First-principles data

Task: estimate the DFT-LDA result for PdCo2InSb in P3m1.
Answer: unit cell volume 77.42 Å³ and number of atoms in the cell 5

Task: estimate the r2SCAN+rVV10 result for CuZn2Ga in Pmm2.
Answer: unit cell volume 54.48 Å³ and number of formula units Z 1

Task: estimate the r2SCAN meta-GGA result for lithium aluminum telluride in P3m1.
Answer: unit cell volume (4 atoms) 120.2 Å³

Q: What does DFT (PBEsol) give for α-AgGaO2 in R-3m?
A: The unit cell volume (hexagonal axes) is 142.9 Å³, the number of formula units Z is 3 and the volume per atom is 11.91 Å³.

Q: What does r2SCAN+rVV10 give for TlCuHfS3 in Cmcm?
A: The unit cell volume (24 atoms) is 501.6 Å³.

Q: What does PBE+D4 give for Mg3ZnS4 in P-6m2?
A: The unit cell volume is 163.4 Å³, the number of formula units Z is 1 and the volume per atom is 20.43 Å³.

Q: What does r2SCAN meta-GGA give for copper(I) hexafluoroarsenate in R-3?
A: The unit cell volume (hexagonal axes, 24 atoms) is 309.6 Å³ and the volume per atom is 12.90 Å³.

Q: What does PET-OMAD-S+D3(BJ) (machine-learned potential) give for Sc2AsPS8 in P1?
A: The unit cell volume is 242.0 Å³ and the number of atoms in the cell is 12.

Task: estimate the r2SCAN meta-GGA result for Cs2ThCl4IBr in Cm.
Answer: unit cell volume (18 atoms) 689.3 Å³

Q: What does r2SCAN meta-GGA give for ZnPdAg3 in Cm?
A: The unit cell volume is 482.3 Å³, the number of formula units Z is 6 and the volume per atom is 16.08 Å³.

Q: What does r2SCAN+D4 give for orthorhombic silicon disulfide?
A: The unit cell volume is 293.7 Å³ and the number of atoms in the cell is 12.

Q: What does DFT (PBEsol) give for Ca3N2 in P-3m1?
A: The unit cell volume is 84.28 Å³, the number of atoms in the cell is 5 and the volume per atom is 16.86 Å³.

Task: estimate the r2SCAN+rVV10 result for C2N2S in Cmce.
Answer: unit cell volume 766.9 Å³, number of atoms in the cell 40 and volume per atom 19.17 Å³

Q: What does r2SCAN meta-GGA give for calcium indate in Fd-3m?
A: The unit cell volume (Z = 8) is 799.1 Å³.

Q: What does r2SCAN+U give for tavorite lithium vanadium fluorophosphate?
A: The unit cell volume is 174.4 Å³ and the number of atoms in the cell is 16.

Q: What does r2SCAN+rVV10 give for phosphorus oxynitride in Ima2?
A: The unit cell volume (24 atoms) is 357.4 Å³.